Calculated properties

DFT-PBEsol predicts that chalcopyrite BeSiN2 has a unit cell volume of 133.4 Å³ and a number of formula units Z of 4.